First-principles data

We ran GGA-PBEsol on rhombohedral BaBiO3 (R-3) (+0.8% uniaxial strain along [0001]) and found that its lowest optical phonon frequency at Γ (imaginary shown as negative) is -45.03 cm^-1.